DFT results

| crystal | space group | theory | result |
|---|---|---|---|
| SrGaGe | P6$_3$mc, hexagonal | r²SCAN | conventional cell volume 149.8 Å³; number of atoms in the cell 6; volume per atom 24.97 Å³ |
| HfFe$_4$Al$_8$ | I4/mmm, tetragonal | r²SCAN | cell volume (Z = 2) 363.5 Å³ |
| Hf$_4$Fe$_3$Al$_{16}$ | P4/mmm, tetragonal | r²SCAN | volume of the conventional unit cell 367.1 Å³; number of formula units Z 1 |
| Mg$_3$CdTe$_4$ | P-43m, cubic | PBEsol | volume of the unit cell 268.7 Å³; number of formula units Z 1 |
| InYTeSe | Ima2, orthorhombic | PBEsol | unit-cell volume 431.5 Å³; number of formula units Z 4 |
| Mg2AuCd | Fm-3m | SevenNet-0 (machine-learned potential) | volume of the conventional unit cell (Z = 4) 308.6 Å³; volume per atom 19.29 Å³ |
| Sr2Rh5B4 | Fmmm | r²SCAN | cell volume 627.9 Å³; number of formula units Z 4; volume per atom 14.27 Å³ |
| τ-Co$_{23}$B$_6$ | - | r²SCAN | cell volume (Z = 4) 1116 Å³ |
| KAg$_4$GaSe$_4$ | P-42m, tetragonal | r²SCAN | unit cell volume (10 atoms) 298.0 Å³ |
| Cd$_3$HgSSe$_3$ | Pm, monoclinic | Stillinger-Weber (force field) | cell volume V (8 atoms) 216.3 Å³ |
| TiZrSnC | P6$_3$mc, hexagonal | SOGGA | conventional cell volume (8 atoms) 127.6 Å³ |
| CaBiO$_2$I | Cmcm, orthorhombic | MACE-MPA-0+D3(BJ) (machine-learned potential) | volume of the conventional unit cell 424.3 Å³; number of formula units Z 4 |